First-principles data

r²SCAN+rVV10 gives PbHgPaBr₆ (space group P3̄1c) a magnetic moment per formula unit of 1.00 μB. r²SCAN gives CsYCdSe₃ (space group Cmcm) a total magnetic moment of 0.00 μB per formula unit. LDA gives FeIr₂Rh (space group I4̄m2) (remark: other calculations of this phase find no net moment) a magnetic moment of 1.77 μB/formula unit. r²SCAN+rVV10 predicts that Tl2PbSnS4 (space group P21212) has a net moment per formula unit of 0.00 μB. r²SCAN+rVV10 predicts that SrBiO3 (space group P21/c) has a total magnetic moment of 0.00 μB/formula unit. MGGAC gives Fe2CoPt2Ni (space group P4mm) (remark: another spin order may be lower) a net magnetic moment of 9.72 μB/formula unit. r²SCAN+rVV10 predicts that Na₂Hf₈C₇O₂ (space group R3̄m) has a net magnetic moment of 0.00 μB/formula unit. r²SCAN predicts that Pb2CoReO6 (space group I4/m) (remark: doubtful; another spin order may be lower) has a total spin moment of 2.00 μB/formula unit. r²SCAN+U predicts that GaV₂O₄ (space group Cm) has a total magnetic moment of 0.00 μB per formula unit. r²SCAN+rVV10 gives Rb₅NaSe₃ (space group Imm2) a total magnetic moment of 0.00 μB per formula unit. r²SCAN predicts that LiCaCd (space group Imm2) has a total magnetic moment of 0.00 μB per formula unit. r²SCAN+U+rVV10 predicts that Cs₂Ti₂O₅ (space group C2/m) has a magnetic moment of 0.00 μB/formula unit. r²SCAN+rVV10 gives NdBr₂Cl (space group Pm) (remark: 4f moments left out) a total magnetic moment per formula unit of 0.00 μB. HSE06 gives MnPd₃Pt₂ (space group C2) (remark: not the ground state) a total magnetic moment per formula unit of 6.14 μB. r²SCAN predicts that RuAl2Si (space group P4/nmm) has a total spin moment of 0.00 μB/formula unit. PBEsol+SOC predicts that TiCo4Pt (space group F-43m) has a net magnetic moment of 5.46 μB/formula unit. r²SCAN predicts that Ti₃In₄ (space group P4/mbm) (remark: the magnetic order is undecided) has a net moment per formula unit of 0.00 μB. r²SCAN predicts that Cu₁₆Fe₈IrSi₇Se₃₂ (space group C2) has a net moment per formula unit of 0.00 μB. r²SCAN predicts that BeGa₂O₄ (space group I4̄2d) has a magnetic moment of 0.00 μB/formula unit. r²SCAN+rVV10 gives Cs6Rb2AuTl6In5 (space group R-3c) a magnetic moment of 0.00 μB/formula unit. r²SCAN+rVV10 predicts that Sc₄CoTe (space group Pnma) (remark: the magnetic order is undecided) has a net magnetic moment of 0.00 μB per formula unit. r²SCAN gives Ag4ZnP12 (space group P21/c) a net magnetisation per formula unit of 0.00 μB. MGGAC predicts that MoFe₃B₄ (space group Pm) has a total spin moment of 7.01 μB per formula unit. r²SCAN gives EuBi₂O₄At (space group P4/mmm) a magnetic moment per formula unit of 0.00 μB.